Task: estimate the DFT-r2SCAN result for orthorhombic Sr6PtAg5 (Cmmm, orthorhombic).
Answer: calculated band gap in the presence of spin-orbit coupling 0.00 eV

Q: What does r2SCAN+rVV10 give for orthorhombic Ba2GaZrTe5 (Cmc21, orthorhombic)?
A: The calculated band gap in the presence of spin-orbit coupling is 0.00 eV.

Q: What does DFT-HSE06 give for Ba5PbI4 (I4/m)?
A: The calculated band gap in the presence of spin-orbit coupling is 0.00 eV.

Q: What does DFT-r2SCAN give for Pd4PtSn (Cmmm)?
A: The calculated band gap in the presence of spin-orbit coupling is 0.00 eV.

Task: estimate the DFT-r2SCAN result for tetragonal Fe2NiPt3 (P4/mmm, tetragonal).
Answer: calculated band gap in the presence of spin-orbit coupling 0.00 eV

Q: What does DFT-HSE06 give for monoclinic ordered NiTe1.5Se0.5 (C2/m, monoclinic)?
A: The calculated band gap in the presence of spin-orbit coupling is 0.00 eV.

Q: What does r2SCAN+rVV10 give for PuTe2 (P4/nmm)?
A: The calculated band gap in the presence of spin-orbit coupling is 0.00 eV.

Task: estimate the DFT-r2SCAN result for ScAgZnSn (Pmmm).
Answer: calculated band gap in the presence of spin-orbit coupling 0.00 eV

Q: What does DFT-r2SCAN give for tetragonal La6Au3N2 (I4/mmm, tetragonal)?
A: The calculated band gap in the presence of spin-orbit coupling is 0.00 eV.

Task: estimate the DFT-r2SCAN result for rhombohedral Ag6Ti2SnS9 (R3, rhombohedral).
Answer: calculated band gap in the presence of spin-orbit coupling 0.67 eV

Task: estimate the r2SCAN+rVV10 result for monoclinic CsRb2OsCl8 (P2/m, monoclinic).
Answer: calculated band gap in the presence of spin-orbit coupling 0.00 eV

Q: What does DFT-HSE06 give for a random alloy of AgAl0.875Ga0.125Se2 (I-42d)?
A: The calculated band gap in the presence of spin-orbit coupling is 2.13 eV and the calculated bandgap bowing coefficient b is 0.32 eV.

Task: estimate the DFT-r2SCAN result for tetragonal SrAuZn2Si (I4mm, tetragonal).
Answer: calculated band gap in the presence of spin-orbit coupling 0.00 eV

Q: What does DFT-r2SCAN give for tetragonal Mg4TaPt5 (P4/mmm, tetragonal)?
A: The calculated band gap in the presence of spin-orbit coupling is 0.00 eV.

Task: estimate the DFT-r2SCAN result for tetragonal VPd14Pt (P4/mmm, tetragonal).
Answer: calculated band gap in the presence of spin-orbit coupling 0.00 eV

Q: What does DFT-r2SCAN give for orthorhombic Sr2Pt2Cu (Immm, orthorhombic)?
A: The calculated band gap in the presence of spin-orbit coupling is 0.00 eV.

Task: estimate the DFT-r2SCAN result for rhombohedral PuAm6O12 (R-3, rhombohedral).
Answer: calculated band gap in the presence of spin-orbit coupling 0.00 eV

Q: What does DFT-r2SCAN give for tetragonal Ce2Ir2Pb (P4/mbm, tetragonal)?
A: The calculated band gap in the presence of spin-orbit coupling is 0.00 eV.

Task: estimate the r2SCAN+rVV10 result for Au3ZrTe4 (P-43m).
Answer: calculated band gap in the presence of spin-orbit coupling 0.00 eV

Q: What does DFT-r2SCAN give for U2Pt2In (P4/mbm)?
A: The calculated band gap in the presence of spin-orbit coupling is 0.00 eV.
Measurements on it find a band gap of 0 eV (U3Si2 type, a metal, no gap).

Q: What does DFT-HSE06 give for BiScNbO6 (P42nm)?
A: The calculated band gap in the presence of spin-orbit coupling is 0.00 eV.

Q: What does r2SCAN+rVV10 give for orthorhombic Y4IrTe3 (Cmmm, orthorhombic)?
A: The calculated band gap in the presence of spin-orbit coupling is 0.00 eV.

Q: What does DFT-r2SCAN give for tetragonal FeNi12Sb3 (P4/mmm, tetragonal)?
A: The calculated band gap in the presence of spin-orbit coupling is 0.00 eV.

Q: What does DFT-HSE06 give for a substitutionally disordered alloy of Ca4BiAsO (I4/mmm, tetragonal)?
A: The calculated band gap in the presence of spin-orbit coupling is 1.27 eV, the calculated minimum direct band gap is 1.90 eV, the calculated bandgap bowing coefficient b is 0.14 eV and the bowing parameter b (with SOC) is 0.43 eV.

Q: What does DFT-r2SCAN give for cubic Tl2Ta2O7 (Fd-3m, cubic)?
A: The calculated band gap in the presence of spin-orbit coupling is 0.00 eV.

Q: What does DFT-HSE06 give for Au3Ga2Bi (Pmmn)?
A: The calculated band gap in the presence of spin-orbit coupling is 0.00 eV.

Q: What does r2SCAN+rVV10 give for rhombohedral Y2MgTe3 (R-3c, rhombohedral)?
A: The calculated band gap in the presence of spin-orbit coupling is 0.00 eV.

Q: What does r2SCAN+rVV10 give for monoclinic Nb2PtSe4S2 (C2/m, monoclinic)?
A: The calculated band gap in the presence of spin-orbit coupling is 0.00 eV.

Q: What does DFT-HSE06 give for rhombohedral Ge2Si17 (R3, rhombohedral)?
A: The calculated band gap in the presence of spin-orbit coupling is 1.08 eV.

Q: What does DFT-r2SCAN give for orthorhombic HfAuSi (Cmcm, orthorhombic)?
A: The calculated band gap in the presence of spin-orbit coupling is 0.00 eV.

Task: estimate the DFT-r2SCAN result for monoclinic K2SrSn4 (C2/c, monoclinic).
Answer: calculated band gap in the presence of spin-orbit coupling 0.00 eV

Q: What does DFT-HSE06 give for orthorhombic HfTa2N4 (Cmcm, orthorhombic)?
A: The calculated band gap in the presence of spin-orbit coupling is 0.00 eV.